Ga2IrRhY (I-4m2, #119)
functional: r2SCAN
shear modulus: 53.0 GPa
Young's modulus: 141 GPa
Poisson ratio: 0.33
density: 9.84 g/cm³
hydrostatic bulk modulus: 140 GPa
universal anisotropy index: 0.26

FePdSn2Ta2 (I-42d, #122)
functional: r2SCAN
mean electron effective mass: 1.00 electron masses

L12 GeMn3, +1% biaxial strain in the (001) plane
functional: mBEEF
calculated band gap: 0.0 eV
expt.: unstrained GeMn3 (phase not stated): band gap 0 eV (a metal, no gap)

InPSr4 (C2/c, #15)
functional: r2SCAN
remark: metallic, and in good metals electrons carry most of the heat
bulk over shear modulus: 2.19
longitudinal sound speed: 3.15 km/s
transverse sound speed: 1.68 km/s
mean sound speed: 1.87 km/s
Debye temperature: 166 K
minimum lattice thermal conductivity: 0.32 W/(m K)